First-principles data

Calculations on a Zn antisite on the vanadium site in brannerite-type zinc metavanadate in C2/m, #12 with r2SCAN with HSE06 band edges (remark: further charges may be stable) yield an unpaired electron count at charge +1 of 0.00, an unpaired electron count at charge 0 of 1 and an unpaired electron count at charge -3 of 0.00.

With r2SCAN, we obtain for N10 Ta3 V3 in Amm2, #38 (biaxially strained by +1% in the (001) plane) (remark: doubtful) an electron effective mass m* of 0.78 m_e.